r2SCAN + SOC run on Pb6S5 (space group C2/m) (remark: The undoped crystal's own electrons and holes change the coefficient by 10 μV/K or more up to 10²⁰ per cm³ at 300 K, up to 10²⁰ at 600 K and up to 10²¹ at 900 K, and the second set's often at heavier doping and lower temperature too. Those values, of which some even have their sign reversed, hang on the overlap, and on giving electrons and holes the same relaxation time. r2SCAN can close a real gap. HSE06 gives these bands no gap) finished: σ/τ (undoped, best-conducting axis, 300 K) = 45 ×10¹⁸ per Ω m s, σ/τ (undoped, best-conducting axis, 600 K) = 60 ×10¹⁸ per Ω m s, σ/τ (undoped, best-conducting axis, 900 K) = 76 ×10¹⁸ per Ω m s, undoped conductivity-to-relaxation-time ratio in the second most conductive principal direction at 300 K = 33 ×10¹⁸ per Ω m s, undoped conductivity-to-relaxation-time ratio in the second most conductive principal direction at 600 K = 41 ×10¹⁸ per Ω m s, undoped conductivity-to-relaxation-time ratio in the second most conductive principal direction at 900 K = 49 ×10¹⁸ per Ω m s